Simulation summary

Crystal  Space group  System  Method  Lowest zone-center optical phonon frequency (negative if imaginary) [cm^-1]
3R-gallium selenide  -  +0.75% biaxial strain in the (0001) plane  rVV10  54.54
β-tin  -  +4.5% biaxial strain in the (001) plane, other dimensions held  r2SCAN meta-GGA  40.04
CsCl-type YZn  -  +2% biaxial strain in the (111) plane, other dimensions held  r2SCAN meta-GGA  132.7
berndtite (tin disulfide)  P-3m1  -  PBE+D3(BJ)  201.4